Formula & Symmetry & Theory & Result \\
\hline
Os6GaB3 & P-6m2 & r²SCAN & density 17.41 g/cc; decomposition energy (negative if stable) 92 meV/atom; atomization energy per atom 7.12 eV/atom; electronic density of states at the Fermi level N(EF) 0.39 per eV per atom \\
Cs2CdVF6 & Fm-3m & r2SCAN+U & density 5.39 g/cc; decomposition energy (negative if stable) 46 meV/atom \\